When La₃AsO₇ in No. 63 is calculated with HSE06, the unit cell volume is 633.2 Å³ and the number of formula units Z is 4.
We ran rigid-ion Morse (force field) on Sr₂ZrTiO₆ in No. 99 (remark: doubtful) and found that its unit cell volume is 133.2 Å³ and its number of formula units Z is 1.
We ran PBEsol on antifluorite Li₂S and found that its unit cell volume (12 atoms) is 180.9 Å³.
We ran PBEsol on Zr₇Mo in No. 123 and found that its unit cell volume is 167.0 Å³, its number of atoms in the cell is 8 and its volume per atom is 20.88 Å³.
We ran r2SCAN on HfTiN₂S in No. 107 and found that its unit-cell volume (10 atoms) is 183.1 Å³ and its volume per atom is 18.31 Å³.
When FeCoPtNi in Pmm2 is calculated with EAM (force field), the cell volume V (Z = 1) is 46.69 Å³ and the volume per atom is 11.67 Å³.
We ran r2SCAN on Ta₂Ru₅CuB₂ in No. 127 and found that its unit cell volume (Z = 2) is 251.8 Å³.
When ZrO(NO₃)₂ in No. 60 is calculated with r²SCAN+rVV10, the volume of the conventional unit cell (40 atoms) is 466.0 Å³.
When MgPtSi in No. 216 is calculated with r²SCAN+SOC, the cell volume V (Z = 4) is 207.5 Å³.
When Hf₂Ru₆B in No. 225 is calculated with rVV10, the unit cell volume is 530.9 Å³ and the number of formula units Z is 4.
When EuGaSi in No. 187 is calculated with r2SCAN, the cell volume V (3 atoms) is 66.24 Å³ and the volume per atom is 22.08 Å³.
When Ti₇B₃ in No. 12 is calculated with r2SCAN, the conventional cell volume (Z = 4) is 536.8 Å³.
When MgFe₄Al in No. 216 is calculated with r2SCAN, the unit cell volume is 328.3 Å³ and the number of atoms in the cell is 24.
When Ta₄HfNb₃C₄ in No. 1 is calculated with SevenNet-l3i5 (machine-learned potential), the unit-cell volume (Z = 1) is 173.0 Å³.
We ran rev-vdW-DF2 on PtSe in No. 166 and found that its unit-cell volume (hexagonal axes) is 252.2 Å³ and its number of formula units Z is 6.
We ran HSE06 on low cristobalite (SiO₂) and found that its unit cell volume (12 atoms) is 181.9 Å³.
When In₂Sb₂Te₃Se₃ in No. 6 is calculated with HSE06+D3(BJ), the cell volume is 275.4 Å³, the number of formula units Z is 1 and the volume per atom is 27.54 Å³.
We ran vdW-DF-cx on Zr2Ta2TiSe10 in P3m1 and found that its unit cell volume (15 atoms) is 343.4 Å³.
When 51R-SiC in R3m is calculated with EDIP (force field), the unit cell volume (hexagonal axes, 102 atoms) is 1058 Å³.
We ran r2SCAN on Li3Mn3O8 in C2/c and found that its unit cell volume (Z = 4) is 530.3 Å³ and its volume per atom is 9.470 Å³.
We ran r2SCAN on Na3PS4 in I-43m and found that its unit cell volume (16 atoms) is 339.7 Å³.
We ran r2SCAN on HgZnSeS in No. 160 and found that its unit cell volume (hexagonal axes) is 290.3 Å³, its number of atoms in the cell is 12 and its volume per atom is 24.19 Å³.
When Sn₃Ge₂Pb₉ in No. 160 is calculated with PBE, the cell volume (hexagonal axes, 42 atoms) is 1651 Å³.
When Ba₆BiB₃S₁₂ in No. 14 is calculated with vdW-DF2, the cell volume V is 2459 Å³, the number of formula units Z is 4 and the volume per atom is 27.94 Å³.